DFT results

[r2SCAN+rVV10 with HSE06 band edges] Sr3BiN [Pm-3m], O on N's site, in the growth that favours it most (remark: further charges may be stable; Its formation energy is below zero at every Fermi level, so either the crystal takes up this defect in bulk, or a competing phase that would limit it isn't listed): formation energy at the VBM for charge state +1 = -1.13 eV